Simulation summary

tetragonal Fe5In (P4/mmm) | GGA-PBEsol | volume of the unit cell: 74.17 Å³ | number of atoms in the cell: 6